{"formula": "monoclinic AsPSeTeZr2", "sg": "Cm, no. 8", "xc": "MACE-MPA-0 (machine-learned potential)", "conventional cell volume (12 atoms) [Å³]": 257.0}
{"formula": "rhombohedral AlB3C3", "sg": "R-3c, no. 167", "xc": "DFT-r2SCAN", "unit cell volume (hexagonal axes) [Å³]": 370.0, "number of atoms in the cell": 42}
{"formula": "rhombohedral EuCO3 (europium(II) carbonate)", "sg": "R-3c, no. 167", "xc": "r²SCAN+rVV10", "unit cell volume (hexagonal axes, 30 atoms) [Å³]": 420.6}
{"formula": "rhombohedral Al6As4PSb", "sg": "R3, no. 146", "xc": "DFT-PBE", "conventional cell volume (hexagonal axes) [Å³]": 865.8, "number of formula units Z": 3}
{"formula": "rhombohedral KScTe2", "sg": "R-3m, no. 166", "xc": "DFT-HSE06", "unit cell volume (hexagonal axes, 12 atoms) [Å³]": 390.5, "volume per atom [Å³]": 32.54}
{"formula": "orthorhombic ordered Sn0.25Si0.75", "sg": "Pmmn, no. 59", "xc": "MS-B86bl", "conventional cell volume (8 atoms) [Å³]": 189.0}
{"formula": "tetragonal O4PbPd2", "sg": "I41/a, no. 88", "xc": "DFT-PBEsol", "cell volume V [Å³]": 340.8, "number of formula units Z": 4, "volume per atom [Å³]": 12.17}
{"formula": "Cu2CdSiTe2S2", "sg": "Fmm2", "xc": "DFT-r2SCAN", "conventional cell volume (32 atoms) [Å³]": 745.6}